First-principles data

DFT (PBE) predicts that LiCaLaHf3O9 [P3m1] has a unit-cell volume (15 atoms) of 210.5 Å³ and a volume per atom of 14.03 Å³.